First-principles data

Au2GaGe (space group R3m) by r2SCAN meta-GGA => ρ × λ (worst axis) 9.92 ×10⁻¹⁶ Ω m²
CaPt2InSi (space group P4/nmm, no. 129) by r2SCAN meta-GGA => ρ × λ (worst axis) 20.0 ×10⁻¹⁶ Ω m²
Ag3AuSn6 (space group P21/c) by r2SCAN meta-GGA => ρ × λ (worst axis) 17.8 ×10⁻¹⁶ Ω m²
Zr3Ni4Ge2 (space group P-62m, no. 189) by r2SCAN meta-GGA => ρ × λ (worst axis) 42.3 ×10⁻¹⁶ Ω m²
Y2FeRh4B4 (space group Fmmm, no. 69) by r2SCAN meta-GGA => ρ × λ (worst axis) 29.8 ×10⁻¹⁶ Ω m²
NbMoPd4 (space group Pmmm) by r2SCAN meta-GGA => ρ × λ (worst axis) 18.7 ×10⁻¹⁶ Ω m²
Sr2IrGa (space group R3m) by r2SCAN+rVV10 => ρ × λ (worst axis) 27.8 ×10⁻¹⁶ Ω m²
Sr3La (space group P-6m2) by r2SCAN meta-GGA => ρ × λ (worst axis) 344 ×10⁻¹⁶ Ω m², degree of spin polarization of the current 96 %
La2MoCrC3 (space group Cm, no. 8) by r2SCAN meta-GGA => ρ × λ (worst axis) 44.9 ×10⁻¹⁶ Ω m²
Y2Pt4Ga5 (space group Fmmm) by r2SCAN meta-GGA => ρ × λ (worst axis) 31.9 ×10⁻¹⁶ Ω m²
Ba6RhN2 (space group C2/m, no. 12) by r2SCAN+rVV10 => ρ × λ (worst axis) 124 ×10⁻¹⁶ Ω m², degree of spin polarization of the current 13 %
TmHg3 (space group P6_3/mmc, no. 194) by r2SCAN meta-GGA => ρ × λ (worst axis) 14.3 ×10⁻¹⁶ Ω m²
LaY2Mg3Ir3 (space group Amm2) by r2SCAN meta-GGA => ρ × λ (worst axis) 25.6 ×10⁻¹⁶ Ω m²
ScZr2Ti2 (space group P4/mbm) by r2SCAN meta-GGA => ρ × λ (worst axis) 22.5 ×10⁻¹⁶ Ω m²
Fe4Pd5Pt2 (space group C2/m, no. 12) by r2SCAN meta-GGA => ρ × λ (worst axis) 16.1 ×10⁻¹⁶ Ω m², degree of spin polarization of the current 58 %
BaAgAu4Sn2 (space group R-3m) by r2SCAN meta-GGA => ρ × λ (worst axis) 186 ×10⁻¹⁶ Ω m²
Rb3Ag2FeF9 (space group P-3m1) by r2SCAN+U => ρ × λ (worst axis) 198 ×10⁻¹⁶ Ω m², degree of spin polarization of the current 100 %
K3AgCd2F9 (space group P-3m1, no. 164) by r2SCAN meta-GGA => ρ × λ (worst axis) 428 ×10⁻¹⁶ Ω m², degree of spin polarization of the current -100 %
In6GaBi2 (space group Amm2, no. 38) by r2SCAN+rVV10 => ρ × λ (worst axis) 15.8 ×10⁻¹⁶ Ω m²
Ba5Ga5Si (space group P-6m2, no. 187) by r2SCAN meta-GGA => ρ × λ (worst axis) 40.6 ×10⁻¹⁶ Ω m²
ordered W0.5Mo0.5Rh (space group Pmm2, no. 25) by r2SCAN meta-GGA => ρ × λ (worst axis) 8.07 ×10⁻¹⁶ Ω m²
HfPdAg (space group P4/nmm) by r2SCAN meta-GGA => ρ × λ (worst axis) 28.8 ×10⁻¹⁶ Ω m²
Ba8Rh3S (space group R-3m, no. 166) by r2SCAN+rVV10 => ρ × λ (worst axis) 59.9 ×10⁻¹⁶ Ω m², degree of spin polarization of the current 15 %
La8Ru3Ir2 (space group C2/m) by r2SCAN meta-GGA => ρ × λ (worst axis) 57.0 ×10⁻¹⁶ Ω m²